chalcopyrite AlCuS₂ (I4̄2d, No. 122) by r²SCAN -> theoretical bandgap energy 2.28 eV [experiment: band gap 3.49 eV (chalcopyrite, 300 K, direct, electroreflectance)]
cubic Br₃CsRh (Pm3̄m, No. 221) by r²SCAN -> theoretical bandgap energy 0.00 eV